hybrid DFT (HSE06) predicts that Mn6GaGe (P4/mmm, #123) (under biaxial strain of +2% in the (100) plane) (remark: doubtful) has an E(ε) − E(0) of 4.977 meV per atom and a ⟨σ_∥⟩ (tension positive) of 2.338 GPa.
r2SCAN+D3(BJ)-ATM predicts that Ba2SrCl6 (P-62m, #189) (strained +3% in shear between [1-100] and [0001]) has an E(ε) − E(0) of 1.676 meV per atom and a σ_shear of 0.650 GPa.
MACE-MPA-0 (machine-learned potential) predicts that Heusler NbCo2Al (Fm-3m) (+1.6% biaxial strain in the (001) plane) has an E(ε) − E(0) of 3.257 meV per atom and a ⟨σ_∥⟩ (tension positive) of 2.622 GPa.
PET-OMat-S (machine-learned potential) gives Sr3MnN3 (P63/m, #176) (under biaxial strain of +0.5% in the (0001) plane) an E(ε) − E(0) of 0.163 meV per atom and a ⟨σ_∥⟩ (tension positive) of 0.255 GPa.
DFT (LDA) gives Ga3NAs2 (I-4m2, #119) (+1.6% (001) biaxial strain, out-of-plane dimension fixed) an E(ε) − E(0) of 6.296 meV per atom and a ⟨σ_∥⟩ (tension positive) of 3.476 GPa.
DFT (PBEsol) gives B1 BaO (under biaxial strain of +0.5% in the (110) plane) an E(ε) − E(0) of 0.384 meV per atom and a ⟨σ_∥⟩ (tension positive) of 0.685 GPa.
GFN1-xTB (tight binding) gives InGaN2 (P-4m2, #115) (+2% (100) biaxial strain, out-of-plane dimension fixed) an E(ε) − E(0) of 7.145 meV per atom and a ⟨σ_∥⟩ (tension positive) of 3.735 GPa.
mBEEF predicts that Hf2S (P63/mmc, #194) (under biaxial strain of -1.2% in the (10-10) plane) has an E(ε) − E(0) of 4.480 meV per atom and a ⟨σ_∥⟩ (tension positive) of -3.226 GPa.
MACE-MPA-0 (machine-learned potential) gives ZrAu2Al (P63/mmc) (-1.6% biaxial strain in the (0001) plane) an E(ε) − E(0) of 8.265 meV per atom and a ⟨σ_∥⟩ (tension positive) of -4.475 GPa.
r2SCAN+D3(BJ) gives Ba2LaNbO6 (C2/m, #12) (uniaxially strained by +1% along [010]) an E(ε) − E(0) of 0.715 meV per atom and a uniaxial tensile stress (negative in compression) of 1.425 GPa.
PET-OMat-S (machine-learned potential) gives SrNiGe2 (Cmcm) (+2.4% biaxial strain in the (010) plane) an E(ε) − E(0) of 7.538 meV per atom and a ⟨σ_∥⟩ (tension positive) of 2.259 GPa.
GFN1-xTB (tight binding) predicts that Nb7Sn (I4/mmm, #139) (under biaxial strain of -1.2% in the (110) plane) has an E(ε) − E(0) of 1.252 meV per atom and a ⟨σ_∥⟩ (tension positive) of -0.998 GPa.